Computed values

compound	space group	case	method	result
HoBi2O4I	P4/mmm, no. 123	evaluated at temperature T = 600 K	r²SCAN	phonon thermal conductivity along the a axis 3.5 W/m-K; lattice thermal conductivity κ_l in the b direction 3.5 W/m-K; c-axis lattice thermal conductivity 0.74 W/m-K
half-Heusler TiRhSb	F-43m, no. 216	evaluated at temperature T = 300 K	r²SCAN	lattice thermal conductivity 22 W/m-K; lattice thermal conductivity κ_pure of isotopically pure material 22 W/m-K; lattice contribution to the thermal conductivity with 100 nm grains 10 W/m-K; phonon thermal diffusivity 11 mm²/s; heat capacity at constant volume (C_v) 2.03 MJ/(m³ K); anharmonic linewidth/frequency (heat-capacity-weighted, %) 0.35
SrLa2Te4	I-42d, no. 122	evaluated at temperature T = 600 K	r2SCAN+rVV10	lattice thermal conductivity 0.73 W/m-K; lattice thermal conductivity κ_pure of isotopically pure material 0.74 W/m-K; lattice contribution to the thermal conductivity with 100 nm grains 0.67 W/m-K; phonon thermal diffusivity 0.59 mm²/s; heat capacity at constant volume (C_v) 1.25 MJ/(m³ K); anharmonic linewidth/frequency (heat-capacity-weighted, %) 3.5
Ti2V4O9	P-3c1	at 600 K	r2SCAN+U	phonon thermal conductivity along the a axis 7.1 W/m-K; lattice thermal conductivity κ_l in the b direction 7.1 W/m-K; c-axis lattice thermal conductivity 6.5 W/m-K
SrAlGeH	P3m1, no. 156	evaluated at temperature T = 300 K	r²SCAN	lattice thermal conductivity 8.9 W/m-K; lattice thermal conductivity κ_pure of isotopically pure material 9.3 W/m-K; lattice contribution to the thermal conductivity with 100 nm grains 6.1 W/m-K; phonon thermal diffusivity 5.5 mm²/s; heat capacity at constant volume (C_v) 1.60 MJ/(m³ K); anharmonic linewidth/frequency (heat-capacity-weighted, %) 0.80
beta-Zr2N2S	-	evaluated at temperature T = 300 K	r²SCAN	phonon thermal conductivity along the a axis 22 W/m-K; lattice thermal conductivity κ_l in the b direction 22 W/m-K; c-axis lattice thermal conductivity 12 W/m-K
Cs2CuF4	Cmce, no. 64	evaluated at temperature T = 300 K	r²SCAN	phonon thermal conductivity along the a axis 1.0 W/m-K; lattice thermal conductivity κ_l in the b direction 1.4 W/m-K; c-axis lattice thermal conductivity 1.4 W/m-K
hexagonal tungsten bronze FeF3	-	evaluated at temperature T = 600 K	r2SCAN+U	lattice thermal conductivity 2.0 W/m-K; lattice thermal conductivity κ_pure of isotopically pure material 2.0 W/m-K; lattice contribution to the thermal conductivity with 100 nm grains 1.9 W/m-K; phonon thermal diffusivity 0.77 mm²/s; heat capacity at constant volume (C_v) 2.65 MJ/(m³ K); anharmonic linewidth/frequency (heat-capacity-weighted, %) 7.4